Simulation summary

Task: estimate the r²SCAN0 result for D024 ZrPd3.
Answer: cell length a 5.613 Å and c 9.229 Å
In experiments on it, a = 5.612, c = 9.235 Å (DO24).

Q: What does r²SCAN give for cubic CaPd4In (F-43m)?
A: The ħω_p is 4.18 eV, the Fermi velocity vF (rms) is 5.19 ×10⁵ m/s and the resistivity–mean free path product (ρλ) is 15.0 ×10⁻¹⁶ Ω m².

Task: estimate the r²SCAN result for rhombohedral V2Fe3Ge2 (R3m) (T/K = 300).
Answer: κ_lat (a axis) 19 W m⁻¹ K⁻¹, lattice thermal conductivity κl in the b direction 19 W m⁻¹ K⁻¹ and κph ∥ c 17 W m⁻¹ K⁻¹

Task: estimate the r²SCAN result for cubic LaCu4Zn (F-43m).
Answer: reflectance dip wavelength 430 nm and reflectance at the dip 53 %